formula, symmetry, method, result
rucklidgeite (PbBi2Te4), -, GFN1-xTB (tight binding), "volume of the conventional unit cell (hexagonal axes, 21 atoms) 636.5 Å³; volume per atom 30.31 Å³"
Ga4PSb3, P3m1, r2SCAN, cell volume 213.0 Å³; number of formula units Z 1
GdLaN2, R-3m, SevenNet-l3i5 (machine-learned potential), cell volume V (hexagonal axes) 204.5 Å³; number of formula units Z 3
Ca2Ni4AgAs3, P-4m2, r²SCAN+rVV10, volume of the conventional unit cell (Z = 1) 162.1 Å³
TaCoAl, P-62m, PBEsol, conventional cell volume (Z = 3) 125.0 Å³
Ti2Te2P, R-3m, rev-vdW-DF2, unit cell volume (hexagonal axes) 325.7 Å³; number of formula units Z 3; volume per atom 21.72 Å³
KAuSe2, P4/mbm, PBE, unit cell volume (8 atoms) 234.0 Å³
Cd4Ta3SbO14, R-3m, r2SCAN, conventional cell volume (hexagonal axes) 837.5 Å³; number of atoms in the cell 66; volume per atom 12.69 Å³
Sn2HfGeP4, Cm, PBEsol, cell volume 405.0 Å³; number of formula units Z 2
MnIr8, I4/mmm, HSEsol, unit cell volume 247.3 Å³; number of formula units Z 2
ordered In0.5Al0.5P0.5Sb0.5, Pmm2, r²SCAN+D4, unit cell volume (8 atoms) 214.9 Å³
Zr2N2O, I4/mmm, r²SCAN+rVV10, conventional cell volume 177.1 Å³; number of atoms in the cell 10
Mg3Zn3S2Se4, Cm, r2SCAN, unit cell volume (24 atoms) 558.5 Å³
cubic nickel diphosphide, -, HSE06, volume of the conventional unit cell 158.2 Å³; number of formula units Z 4
tungstenite (tungsten disulfide), P6_3/mmc, r²SCAN+D4, unit cell volume (Z = 2) 109.3 Å³; volume per atom 18.22 Å³
VMoN2, P-3m1, PBEsol, unit cell volume (Z = 1) 36.50 Å³
Ta2VSi2Ge, Cmmm, MACE-MPA-0 (machine-learned potential), cell volume (12 atoms) 182.5 Å³
Co3In2Ge, Cmmm, HSE06, unit-cell volume (12 atoms) 165.0 Å³
ordered Si0.375Ge0.625, Pmm2, r2SCAN, conventional cell volume (8 atoms) 173.4 Å³
Ni3Sn2Sb2, C2/m, MACE-MPA-0 (machine-learned potential), conventional cell volume (14 atoms) 259.2 Å³
NaU2Se6, Immm, r²SCAN+rVV10, unit-cell volume (18 atoms) 456.5 Å³
ordered Sr0.5Ca0.5IrSi, P4mm, r2SCAN, unit-cell volume (6 atoms) 132.7 Å³; volume per atom 22.11 Å³
La2Pd2O3N, Fmmm, r2SCAN, cell volume V 458.9 Å³; number of formula units Z 4
Mg2AsI, R3m, MACE-MPA-0 (machine-learned potential), cell volume V (hexagonal axes) 386.3 Å³; number of formula units Z 3
La13Bi11O24Se12, Amm2, HSE06, volume of the unit cell 2333 Å³; number of atoms in the cell 120; volume per atom 19.44 Å³
NaNi2MnO6, C222_1, r²SCAN+U, unit cell volume 468.8 Å³; number of formula units Z 4
LuMn2Ge2, I4/mmm, PBEsol, cell volume V 156.2 Å³; number of formula units Z 2
Sn2Mo2S7Se, P3m1, rev-vdW-DF2, unit cell volume (12 atoms) 246.5 Å³
YRuIr, Imma, PET-MAD-S 1.6 (machine-learned potential), conventional cell volume (Z = 4) 213.9 Å³
SrPt2As2, P4/nmm, r2SCAN, cell volume (Z = 2) 200.3 Å³
HoFeCo, Imma, r2SCAN, conventional cell volume (12 atoms) 188.3 Å³
FeNi, Pm-3m, revTPSS, unit cell volume 22.22 Å³; number of atoms in the cell 2; volume per atom 11.11 Å³